Simulation summary

| Crystal | Space group | Functional | Result |
|---|---|---|---|
| BaPt$_2$Al$_9$ | I4$_1$/amd | DFT (r2SCAN) | Ba 5p orbital occupancy per atom 5.9; normalized first moment of the occupied Ba 5p projected density of states about E$_F$ -13.63 eV; Pt 5d orbital occupancy per atom 9.0; normalized first moment of the occupied Pt 5d projected density of states about E$_F$ -4.85 eV; Al 3p orbital occupancy per atom 2.3; normalized first moment of the occupied Al 3p projected density of states about E$_F$ -4.28 eV |
| LiYbGaF$_6$ | P$\bar{3}$1c | DFT (r2SCAN) | Ga 4p orbital occupancy per atom 0.6; normalized first moment of the occupied Ga 4p projected density of states about E$_F$ -10.18 eV; F 2p orbital occupancy per atom 5.5; normalized first moment of the occupied F 2p projected density of states about E$_F$ -8.68 eV |
| NaCdAs | Pnma | DFT (r2SCAN) | Cd 4d orbital occupancy per atom 10; normalized first moment of the occupied Cd 4d projected density of states about the VBM -8.92 eV; As 4s orbital occupancy per atom 1.8; normalized first moment of the occupied As 4s projected density of states about the VBM -10.52 eV; As 4p orbital occupancy per atom 4.7; normalized first moment of the occupied As 4p projected density of states about the VBM -2.19 eV |
| Cu$_4$SnP$_{10}$ | R3m | DFT (r2SCAN) | Cu 3d orbital occupancy per atom 9.7; normalized first moment of the occupied Cu 3d projected density of states about the VBM -2.82 eV; Sn 5s orbital occupancy per atom 1.7; normalized first moment of the occupied Sn 5s projected density of states about the VBM -6.62 eV; Sn 5p orbital occupancy per atom 2.3; normalized first moment of the occupied Sn 5p projected density of states about the VBM -3.24 eV |
| ScIrSn$_2$ | Cmcm | DFT (r2SCAN) | Sn 5p orbital occupancy per atom 2.8; normalized first moment of the occupied Sn 5p projected density of states about E$_F$ -4.19 eV |
| Ba$_5$Sb$_5$As$_2$ | C2/m | r2SCAN+rVV10 | Ba 5p orbital occupancy per atom 6.0; normalized first moment of the occupied Ba 5p projected density of states about E$_F$ -13.93 eV; Sb 5s orbital occupancy per atom 1.8; normalized first moment of the occupied Sb 5s projected density of states about E$_F$ -8.87 eV; Sb 5p orbital occupancy per atom 4.1; normalized first moment of the occupied Sb 5p projected density of states about E$_F$ -2.15 eV |
| BaGa$_2$Cl$_8$ | P2/c | r2SCAN+rVV10 | Ba 5p orbital occupancy per atom 6.0; normalized first moment of the occupied Ba 5p projected density of states about the VBM -10.53 eV; Ga 4s orbital occupancy per atom 0.8; normalized first moment of the occupied Ga 4s projected density of states about the VBM -7.51 eV; Ga 4p orbital occupancy per atom 1.5; Cl 3p orbital occupancy per atom 5.5 |
| C$_7$H$_{16}$F$_3$NO$_3$S | P$\bar{1}$ | r2SCAN+rVV10 | N 2p orbital occupancy per atom 3.7; normalized first moment of the occupied N 2p projected density of states about the VBM -6.15 eV; S 3p orbital occupancy per atom 1.4; normalized first moment of the occupied S 3p projected density of states about the VBM -5.62 eV; F 2p orbital occupancy per atom 5.1; normalized first moment of the occupied F 2p projected density of states about the VBM -5.44 eV |
| BaCo(SeO3)2 | Pnma | r2SCAN+U | Ba 5p orbital occupancy per atom 6.0; normalized first moment of the occupied Ba 5p projected density of states about the VBM -11.17 eV; Co 3d orbital occupancy per atom 7.2; normalized first moment of the occupied Co 3d projected density of states about the VBM -2.22 eV; Se 4p orbital occupancy per atom 2.2; normalized first moment of the occupied Se 4p projected density of states about the VBM -5.22 eV |
| C$_{17}$H$_{12}$Cl$_5$N$_4$Re | P$\bar{1}$ | r2SCAN+rVV10 | Re 5d orbital occupancy per atom 4.8; normalized first moment of the occupied Re 5d projected density of states about the VBM -3.89 eV; C 2p orbital occupancy per atom 2.7; normalized first moment of the occupied C 2p projected density of states about the VBM -5.49 eV; N 2p orbital occupancy per atom 3.4; normalized first moment of the occupied N 2p projected density of states about the VBM -5.56 eV |
| Pb$_2$TeI$_2$ | P$\bar{3}$m1 | r2SCAN+rVV10 | Pb 6s orbital occupancy per atom 2.0; normalized first moment of the occupied Pb 6s projected density of states about the VBM -7.29 eV; Pb 6p orbital occupancy per atom 1.7; Te 5s orbital occupancy per atom 1.8; normalized first moment of the occupied Te 5s projected density of states about the VBM -10.36 eV; Te 5p orbital occupancy per atom 4.5 |
| Hf$_3$Se | I$\bar{4}$ | DFT (r2SCAN) | Hf 5d orbital occupancy per atom 3.2; normalized first moment of the occupied Hf 5d projected density of states about E$_F$ -2.01 eV; Se 4p orbital occupancy per atom 4.2; normalized first moment of the occupied Se 4p projected density of states about E$_F$ -6.14 eV |
| Ca$_4$HfN$_4$ | P$\bar{1}$ | DFT (r2SCAN) | Hf 5d orbital occupancy per atom 2.4; normalized first moment of the occupied Hf 5d projected density of states about the VBM -1.83 eV; N 2p orbital occupancy per atom 4.6; normalized first moment of the occupied N 2p projected density of states about the VBM -1.24 eV |
| PbCrF5 | C2/c | r2SCAN+U | Pb 6s orbital occupancy per atom 1.9; normalized first moment of the occupied Pb 6s projected density of states about the VBM -5.00 eV; Pb 6p orbital occupancy per atom 0.6; normalized first moment of the occupied Pb 6p projected density of states about the VBM -4.36 eV; Cr 3d orbital occupancy per atom 3.8; normalized first moment of the occupied Cr 3d projected density of states about the VBM -2.19 eV |
| ZrMn$_4$Ge$_6$ | Fmm2 | DFT (r2SCAN) | Ge 4p orbital occupancy per atom 2.8; normalized first moment of the occupied Ge 4p projected density of states about E$_F$ -3.60 eV |
| Fe$_3$OF$_7$ | Cc | r2SCAN+U | Fe 3d orbital occupancy per atom 5.6; normalized first moment of the occupied Fe 3d projected density of states about the VBM -5.70 eV; O 2p orbital occupancy per atom 5.1; normalized first moment of the occupied O 2p projected density of states about the VBM -1.73 eV; F 2p orbital occupancy per atom 5.7; normalized first moment of the occupied F 2p projected density of states about the VBM -3.15 eV |
| V(PO$_4$)(OH) | P$\bar{1}$ | r2SCAN+U | V 3d orbital occupancy per atom 2.9; normalized first moment of the occupied V 3d projected density of states about the VBM -3.53 eV; H 1s orbital occupancy per atom 0.3; normalized first moment of the occupied H 1s projected density of states about the VBM -6.70 eV; P 3p orbital occupancy per atom 1.0; normalized first moment of the occupied P 3p projected density of states about the VBM -6.10 eV |
| La$_2$RhIn$_6$Sn$_2$ | P4/mmm | DFT (r2SCAN) | Sn 5p orbital occupancy per atom 2.5; normalized first moment of the occupied Sn 5p projected density of states about E$_F$ -2.52 eV |
| C7H14Ag2N4S2 | P-1 | r2SCAN+rVV10 | H 1s orbital occupancy per atom 0.6; normalized first moment of the occupied H 1s projected density of states about the VBM -5.79 eV; S 3p orbital occupancy per atom 4.3; normalized first moment of the occupied S 3p projected density of states about the VBM -3.14 eV |
| C$_{30}$H$_{28}$N$_2$NiS$_4$ | P$\bar{1}$ | r2SCAN+rVV10 | C 2p orbital occupancy per atom 2.8; normalized first moment of the occupied C 2p projected density of states about the VBM -5.65 eV; S 3p orbital occupancy per atom 4.3; normalized first moment of the occupied S 3p projected density of states about the VBM -3.22 eV |
| Au(NO$_2$)(NO$_3$)$_4$ | P2$_1$/c | r2SCAN+rVV10 | Au 5d orbital occupancy per atom 8.9; normalized first moment of the occupied Au 5d projected density of states about the VBM -3.30 eV; N 2p orbital occupancy per atom 1.9; normalized first moment of the occupied N 2p projected density of states about the VBM -8.41 eV; O 2p orbital occupancy per atom 4.3; normalized first moment of the occupied O 2p projected density of states about the VBM -3.66 eV |
| KVF4 | Pna21 | r2SCAN+U | K 3p orbital occupancy per atom 6.0; normalized first moment of the occupied K 3p projected density of states about the VBM -12.15 eV; V 3d orbital occupancy per atom 2.9; normalized first moment of the occupied V 3d projected density of states about the VBM -2.34 eV; F 2p orbital occupancy per atom 5.6; normalized first moment of the occupied F 2p projected density of states about the VBM -4.64 eV |
| TmMn$_2$Ge$_2$ | I4/mmm | DFT (r2SCAN) | Tm 5d orbital occupancy per atom 2.1; normalized first moment of the occupied Tm 5d projected density of states about E$_F$ -2.99 eV; Mn 3d orbital occupancy per atom 5.7; normalized first moment of the occupied Mn 3d projected density of states about E$_F$ -3.08 eV; Ge 4s orbital occupancy per atom 1.4; normalized first moment of the occupied Ge 4s projected density of states about E$_F$ -9.49 eV |
| La$_3$Ni$_2$Cu$_4$ | C2/m | DFT (r2SCAN) | Cu 3d orbital occupancy per atom 9.7; normalized first moment of the occupied Cu 3d projected density of states about E$_F$ -3.24 eV |